DFT results

Crystal	Symmetry	System	Method	Result
Sn₂Sc₆ON	Fm3̄m	-	r2SCAN	real part ε1 of the complex permittivity for 633 nm light -1.0; imaginary permittivity ε″ at 633 nm 5.7
1T-HfS₂	P3̄m1	carriers: electrons	PBEsol, with the gap widened to HSE06's	electronic dielectric constant with a scissor shift to the HSE06 band gap 8.2; static dielectric constant with the band gap corrected to the HSE06 value 30.6
Al₂La₅Te₂	Cmce	-	r2SCAN+rVV10	elastic tensor component C44 27.0 GPa; elastic tensor component C55 25.2 GPa; elastic tensor component C66 12.9 GPa
CoBaTeO₆	C2	-	r2SCAN+U	elastic tensor component C44 36.2 GPa; elastic tensor component C55 37.8 GPa; elastic tensor component C66 58.9 GPa; elastic tensor component C15 17.3 GPa; elastic tensor component C25 -18.4 GPa; elastic tensor component C35 0.5 GPa
(NH4)3Ga2(PO4)3	C2/c	-	r2SCAN	VB1–VB2 splitting 0.00 eV
C₈H₆N₂S₆	P2₁/c	at 1.5 GPa	DSH	theoretical minimum vertical band gap 1.549 eV
C₁₄H₂₁NO₃	P2₁	-	r2SCAN+rVV10	E above hull 109 meV per atom; cohesive energy per atom 4.64 eV per atom; calculated density 1.34 g/cc
Mg₂BO₃F	Pnma	at 300 K	r2SCAN	median free path of the heat carriers 19 nm; median speed of heat-carrying phonons 3.9 km s⁻¹; κ-weighted median phonon relaxation time 4.3 ps